First-principles data

Co2FeAl (P4/mmm) by DFT-r2SCAN -> logarithmic volume derivative of the magnetic moment 0.40, bulk modulus B 198 GPa
tetragonal HfMn2Ni9 (P4/mmm, #123) by DFT-r2SCAN -> logarithmic volume derivative of the magnetic moment 0.85, bulk modulus B 186 GPa